{"compound": "B6 Nb2 Zr1", "space_group": "No. 191", "method": "r2SCAN meta-GGA", "λ_dip (reflectance) [nm]": 420, "R at the reflectance dip [%]": 38}
{"compound": "Ag1 O2 Pd1", "space_group": "No. 47", "method": "BEEF-vdW", "lowest optical-branch frequency at the BZ center (negative for an imaginary mode) [cm-1]": 104.0}
{"compound": "Ag16 Rh1 Se32 Y15", "space_group": "No. 1", "method": "HSE06 hybrid DFT", "E_form [eV atom⁻¹]": -1.34}
{"compound": "MoCr4Ir", "space_group": "F-43m", "method": "r2SCAN meta-GGA", "remark": "The state that began with all its spins parallel has lost its moments, and lies 1.9 meV per spin above this order in r2SCAN, which is far less than parallel spins do in the model. So its spins don't follow the model, and none of these values can be relied on", "total magnon bandwidth W_mag [meV]": 193}
{"compound": "La2 Mg1 N1 Zn1", "space_group": "No. 123", "method": "HSE06 hybrid DFT", "DOS near E_F (about ±0.2 eV) [states/eV per atom]": 0.572}
{"compound": "At3 Sc1", "space_group": "No. 63", "method": "rVV10", "E_form [eV atom⁻¹]": -1.12}
{"compound": "C3 Sc4", "space_group": "No. 220", "system": "Mg dopant on a Sc site (Mg_Sc), in the growth regime where the defect forms most readily", "method": "r2SCAN with HSE06 band edges", "formation energy (E_F = E_g/2) [eV]": 0.52}
{"compound": "Cd3 Ga2", "space_group": "No. 164", "method": "MS-B86bl", "E_form [eV atom⁻¹]": 0.11}
{"compound": "Imm2 Cu2GeTe3(010) on P21/m TiS3(001)", "method": "r2SCAN+rVV10", "minimum interfacial distance [angstrom]": 3.41, "interface dipole barrier [eV]": -0.47}
{"compound": "Ba3 Fe2 O9 Ti1", "space_group": "No. 186", "method": "r2SCAN+U", "single-crystal elastic constant C11 [GPa]": 246, "single-crystal elastic constant C12 [GPa]": 88.8, "single-crystal elastic constant C13 [GPa]": 66.7, "single-crystal elastic constant C33 [GPa]": 264, "single-crystal elastic constant C44 [GPa]": 59.5}
{"compound": "ordered Mg0.125Zn0.875O (21-30) surface", "space_group": "No. 156", "system": "top layer Zn2O2, then Zn2O2 and Zn2O2, from the bulk band edges", "method": "HSE06 hybrid DFT", "surface ionization energy [eV]": 7.10}
{"compound": "Ag1 B1 S2", "space_group": "No. 122", "system": "temperature: 300", "method": "Boltzmann equation in PET-MAD, on a structure that the potential relaxed and DFT didn't", "average κ_L at 300 K (MLIP, BTE) [W/m·K]": 2.14, "maximum directional lattice thermal conductivity κ_lat at T = 300 K (BTE with MLIP force constants) [W/m·K]": 2.26, "Boltzmann-transport lattice thermal conductivity κ_l along the poorest-conducting direction at 300 K from a machine-learned force field [W/m·K]": 1.89, "highest-to-lowest directional ratio of lattice thermal conductivity κ_l at 300 K obtained by solving the BTE with a machine learning potential (MLP)": 1.20, "direction-averaged LTC in the isotopically pure limit at 300 K (MLP-based phonon BTE) [W/m·K]": 2.19, "mean ratio of phonon linewidth to phonon frequency at 300 K from the Boltzmann equation with MLIP force constants [%]": 3.27}
{"compound": "alpha-lead fluoride", "space_group": "No. 62", "measured": "refractive index 1.847 (at 589 nm, 9-coordinate polymorph), refractive index 1.847 (9-coordinated Pb, at 589 nm, mean over crystal directions if anisotropic)", "method": "r2SCAN shifted to the HSE06 gap + SOC", "index of refraction along a at a wavelength of 589 nm": 1.94, "refractive index n along [010] at λ = 589 nm": 1.94, "refractive index along the c axis at 589 nm": 1.92}
{"compound": "Bi2CoPdO6", "space_group": "P21/c", "method": "r2SCAN+U", "principal EFG component V_zz at the Bi site [×10²¹ V/m²]": 6.62, "quadrupole asymmetry parameter for bismuth": 0.81, "size of the Bi NMR quadrupolar coupling C_Q [MHz]": 67.6, "highest Bi NQR frequency [MHz]": 10.6, "principal EFG component V_zz at the Co site [×10²¹ V/m²]": 9.28, "quadrupole asymmetry parameter for cobalt": 0.29}
{"compound": "YBi2O4Cl", "space_group": "P4/mmm", "method": "r2SCAN meta-GGA", "per-atom electron population of the occupied Y(4d) states": 1.1, "centroid of the occupied Y 4d PDOS (E_VBM = 0) [eV]": -2.85, "per-atom electron population of the occupied Bi(6s) states": 1.7, "centroid of the occupied Bi 6s PDOS (E_VBM = 0) [eV]": -8.15, "per-atom electron population of the occupied Bi(6p) states": 1.4, "centroid of the occupied Bi 6p PDOS (E_VBM = 0) [eV]": -3.37}
{"compound": "cubic LiF(100)/orthorhombic La2TiO5(100)", "method": "r2SCAN+rVV10 with HSE06 band edges", "valence band discontinuity ΔE_v (positive if higher in LiF) [eV]": -3.42, "conduction band discontinuity ΔE_c (positive if higher in LiF) [eV]": 3.34}